First-principles data

Mn2WO5 (P-1, #2)
functional: r2SCAN+U
mass per unit volume: 6.50 g/cm³
formation energy with respect to competing phases: 13 meV per atom

ClF·HF (P2_1, #4)
functional: rev-vdW-DF2
mass per unit volume: 1.92 g/cm³
formation energy with respect to competing phases: 75 meV per atom

NiPd2Cu2Au (P4/mmm, #123)
functional: DFT-r2SCAN
mass per unit volume: 12.15 g/cm³
E_coh: 4.06 eV/atom
DOS at the Fermi level: 0.573 per eV per atom

Pt2GaB2 (P-3m1)
functional: DFT-r2SCAN
mass per unit volume: 12.61 g/cm³
formation energy with respect to competing phases: 174 meV per atom
E_coh: 5.52 eV/atom
DOS at the Fermi level: 0.12 per eV per atom

MgAu2S2 (C222, #21)
functional: r2SCAN+rVV10
mass per unit volume: 7.13 g/cm³
formation energy with respect to competing phases: 124 meV per atom
E_coh: 3.71 eV/atom

CoCrZrO5 (P4/nmm, #129)
functional: r2SCAN+U
mass per unit volume: 4.66 g/cm³
formation energy with respect to competing phases: 264 meV per atom

KTlHg2Sb2 (P-3m1, #164)
functional: DFT-PBEsol
mass per unit volume: 7.744 g/cm³
mean NN distance: 3.054 Å
lattice parameter along the a axis: 4.816 Å
cell parameter along the c axis: 9.481 Å
average K-site bond length (12 nearest neighbors): 3.733 Å

Ho2NiMnO6 (P2_1/c, #14)
functional: r2SCAN+U
mass per unit volume: 8.37 g/cm³
formation energy with respect to competing phases: -35 meV per atom

Ca2SiO4 (P-3m1, #164)
functional: DFT-r2SCAN
mass per unit volume: 3.16 g/cm³
formation energy with respect to competing phases: 130 meV per atom
E_coh: 6.08 eV/atom
measured: density = 2.96 g/cm³ (α, 1773 K, X-ray powder diffraction)

glassy Ge7Sb35Te58
functional: r2SCAN+rVV10
remark: a learned potential made the glass
dens.: 5.77 g/cm³

Rb2AgAsS4 (Fddd, #70)
functional: DFT-r2SCAN
mass per unit volume: 3.26 g/cm³
E_coh: 3.07 eV/atom

VMoSiC3 (P3m1, #156)
functional: DFT-r2SCAN
mass per unit volume: 5.071 g/cm³
mean NN distance: 1.922 Å
lattice parameter along the a axis: 3.143 Å
cell parameter along the c axis: 16.15 Å
average V-site bond length (4 nearest neighbors): 1.953 Å

Ca4Pd5PtP6 (Immm, #71)
functional: DFT-r2SCAN
mass per unit volume: 6.28 g/cm³
formation energy with respect to competing phases: 21 meV per atom
E_coh: 4.46 eV/atom
DOS at the Fermi level: 0.32 per eV per atom

amorphous Hf91Lu9 oxide
functional: r2SCAN+rVV10
remark: a learned potential made the glass
mass density ρ_m: 9.497 g/cm³
E-modulus: 150.488 GPa
mean cation coordination number: 6.436
bond length (mean): 2.120 Å
formation energy per atom (E_form): -3.739 eV/atom

FeAu8 (I4/mmm, #139)
functional: DFT-r2SCAN
mass per unit volume: 17.6 g/cm³

Ge7Te8 (Fm-3m, #225)
functional: DFT-r2SCAN
mass per unit volume: 6.24 g/cm³
formation energy with respect to competing phases: 79 meV per atom
E_coh: 3.00 eV/atom
DOS at the Fermi level: 0.37 per eV per atom

glassy Si0.58Al0.33Sr0.09O1.122N0.415
functional: r2SCAN+rVV10
remark: a learned potential made the glass
dens.: 2.98 g/cm³

Re2Tc5Os2Ge (Amm2, #38)
functional: DFT-r2SCAN
mass per unit volume: 15.36 g/cm³
E_coh: 6.71 eV/atom
DOS at the Fermi level: 0.67 per eV per atom

Li2CaMgBrCl5 (P1)
functional: DFT-r2SCAN
mass per unit volume: 2.489 g/cm³
mean NN distance: 2.519 Å
lattice parameter along the a axis: 6.504 Å
lattice constant b: 6.548 Å
cell parameter along the c axis: 7.037 Å
avg. distance from Cl to its 4 NNs: 2.626 Å

rutile FeO2
functional: DFT-r2SCAN
mass per unit volume: 5.56 g/cm³
E_coh: 4.78 eV/atom

CrIrO6 (R-3, #148)
functional: DFT-r2SCAN
mass per unit volume: 6.74 g/cm³
formation energy with respect to competing phases: 243 meV per atom
E_coh: 4.41 eV/atom
DOS at the Fermi level: 0.67 per eV per atom

melt-quenched amorphous Co78Fe11Zr11
functional: DFT-r2SCAN
remark: a learned potential made the glass
dens.: 8.42 g/cm³

MgHfO3 (R-3, #148)
functional: DFT-r2SCAN
mass per unit volume: 7.27 g/cm³
formation energy with respect to competing phases: 56 meV per atom
E_coh: 6.73 eV/atom

tetragonal AgInS2
functional: DFT-r2SCAN
mass per unit volume: 4.84 g/cm³
formation energy with respect to competing phases: -32 meV per atom
E_coh: 3.36 eV/atom
measured: density = 5 g/cm³ (chalcopyrite, low-temperature form)